Computed values

Compound & Space group & Method & Unit cell volume [Å³] & Number of formula units Z & Volume per atom [Å³] \\
\hline
β-K2SO4-type cesium selenate & Pnma & r²SCAN & 611.5 & 4 & 21.84 \\